DFT results

CsZn2BO3Cl2 (space group R32, rhombohedral) / DFT (r2SCAN) / unit cell volume (hexagonal axes): 624.4 Å³ / number of formula units Z: 3 / volume per atom: 23.13 Å³
LuTi2InC (space group P4/mmm) / SOGGA / unit cell volume: 83.12 Å³ / number of atoms in the cell: 5